r2SCAN+SOC predicts that Y-site Lu (15-fold site) in Y5AgZn2 (Fmmm, #69) (1 out of 20) (remark: doubtful: it includes the strain energy of another functional's geometry) has a ΔE_sub of 0.09 eV.